{"formula": "Ti2Zn3Ga", "sg": "#25", "case": "in the Zr2Zn3Ga lattice", "xc": "vdW-DF3-opt2", "near-Fermi-level density of states (DOS, window half-width ≈ 0.2 eV) [states/eV per atom]": 0.741}
{"formula": "TaVO4", "sg": "#109", "xc": "r2SCAN+U", "Ta c-axis RMS displacement at 298 K [Å]": 0.056, "rms vibrational amplitude of tantalum in a direction perpendicular to c at 298 K [Å]": 0.067, "V c-axis RMS displacement at 298 K [Å]": 0.055, "rms vibrational amplitude of vanadium in a direction perpendicular to c at 298 K [Å]": 0.066, "O c-axis RMS displacement at 298 K [Å]": 0.069, "rms vibrational amplitude of oxygen in a direction perpendicular to c at 298 K [Å]": 0.078}
{"formula": "Li2(OH)At", "sg": "Pnma", "xc": "r2SCAN", "⟨q_Bader⟩(Li) [e]": 0.89, "⟨q_Bader⟩(O) [e]": -1.49, "⟨q_Bader⟩(H) [e]": 0.55, "⟨q_Bader⟩(At) [e]": -0.85}
{"formula": "Sc4AgIn3", "sg": "#123", "xc": "r2SCAN", "resistivity × MFP, worst axis [×10⁻¹⁶ Ω m²]": 20.0}
{"formula": "Sb10S3", "sg": "R-3m", "xc": "HSE06", "theoretical energy gap [eV]": 0.00}
{"formula": "Al2BiSb", "sg": "#122", "case": "O_Bi, Δμ at the growth limit of lowest defect ΔH_f", "xc": "r2SCAN+rVV10 with HSE06 band edges", "formation energy in the +1 charge state with the Fermi level at the valence band maximum [eV]": 3.01, "formation energy in the 0 charge state with the Fermi level at the valence band maximum [eV]": 3.52, "formation energy in the -1 charge state with the Fermi level at the valence band maximum [eV]": 3.81, "formation energy in the -2 charge state with the Fermi level at the valence band maximum [eV]": 5.13, "formation energy in the -3 charge state with the Fermi level at the valence band maximum [eV]": 6.82}
{"formula": "Ba2Ru3O10", "sg": "#12", "xc": "r2SCAN", "magnetization M [μ_B/atom]": 0.00}
{"formula": "Ca3In3Ga", "sg": "#12", "xc": "r2SCAN", "bulk modulus B_0 [GPa]": 40}
{"formula": "CuCoMnO4", "sg": "P4122", "xc": "r2SCAN+U", "E_above_hull [meV per atom]": 40, "volumetric mass density [g/cm3]": 5.89}
{"formula": "MgRuIrAl", "sg": "#216", "xc": "PBEsol", "min. optical phonon freq. at Γ (imag. as negative) [cm^-1]": 143.3, "λ": 0.419, "300 K electron mean free path [nm]": 6.828}
{"formula": "D019 Fe3Ge (11-20) surface", "xc": "r2SCAN", "electron work function [eV]": 4.20}
{"formula": "KZnGa3P4", "sg": "#156", "case": "temperature: 300", "xc": "Boltzmann equation in the hybrid HSE06", "κ_l,avg (HSE06, T = 300 K) [W/(m K)]": 10.6, "smallest eigenvalue of κ_lat (HSE06, phonon BTE, T = 300 K) [W/(m K)]": 2.47, "anisotropy factor κ_lat(max)/κ_lat(min) at room temperature from the BTE with the HSE06 hybrid functional": 5.94, "HSE06 mean relative line width of the phonon modes at room temperature from the Peierls-Boltzmann equation [%]": 0.80, "wave-like tunneling fraction of κ_L at room temperature from the Boltzmann transport equation with HSE06 [%]": 0.89}